{"compound": "NiAs-type PtSn", "system": "shear strain of +3.6% between the [11-20] and [1-100] directions", "method": "PET-MAD-S 1.6 (machine-learned potential)", "ΔE vs. the undeformed cell [meV atom⁻¹]": 2.242, "shear stress [GPa]": 1.039}
{"compound": "Hf2Ti2C3O", "space_group": "R-3m, No. 166", "system": "external pressure of 15 GPa", "method": "PET-OMAD-S (machine-learned potential)", "volume [Å³ per atom]": 10.4}
{"compound": "K2Zr(IO3)6", "space_group": "R-3, No. 148", "system": "conduction-band electrons", "method": "HSE06 with spin–orbit coupling", "Seebeck coefficient at 300 K and a carrier concentration of 1e+18 cm⁻³ [μV K⁻¹]": -674, "Seebeck coefficient at 300 K and a carrier concentration of 1e+19 cm⁻³ [μV K⁻¹]": -476, "Seebeck coefficient at 300 K and a carrier concentration of 1e+20 cm⁻³ [μV K⁻¹]": -279, "Seebeck coefficient at 300 K and a carrier concentration of 1e+21 cm⁻³ [μV K⁻¹]": -84}
{"compound": "Co3NiRh4", "space_group": "I4/mmm", "method": "r²SCAN", "unscreened plasma frequency [eV]": 6.65, "r.m.s. Fermi speed [×10⁵ m/s]": 5.04, "ρ0λ product [×10⁻¹⁶ Ω m²]": 6.69, "lowest plasma frequency ωp [eV]": 6.28, "largest principal value of ωp [eV]": 6.84, "ρλ along the most favorable axis [×10⁻¹⁶ Ω m²]": 6.12}
{"compound": "AgCuZnGaS4", "space_group": "I-4", "method": "r2SCAN+rVV10", "density [g/cc]": 4.60, "E_hull (compound itself excluded from the hull) [meV atom⁻¹]": 51, "cohesive energy per atom [eV atom⁻¹]": 3.62, "Fermi-level density of states [per eV per atom]": 0.69}
{"compound": "monolayer InSe on Ti(10-10)", "method": "r2SCAN+rVV10", "remark": "the sheet didn't stay whole", "work per unit area to rigidly separate the interface [J/m2]": 5.010, "interlayer distance [Å]": 1.316, "contact work function [eV]": 4.003, "vacuum-level shift ΔE_vac upon sheet adsorption [eV]": 1.040}
{"compound": "VMoB3", "space_group": "Cmcm, No. 63", "method": "r²SCAN", "absorptive part ε2 of the interband dielectric function averaged from 800 to 2500 nm": 52}
{"compound": "Cd3O2S", "space_group": "Cc, No. 9", "system": "Va_Cd, Wyck. 4a, frac. coords. 0.06 0.23 0.51", "method": "HSE", "remark": "further charges may be stable", "E(+4/+3) - E_VBM [eV]": 0.93, "E_CBM - E(+4/+3) [eV]": 0.21, "E(+3/+2) - E_VBM [eV]": 1.02, "E_CBM - E(+3/+2) [eV]": 0.12, "E(+2/+1) - E_VBM [eV]": 1.09, "E_CBM - E(+2/+1) [eV]": 0.05}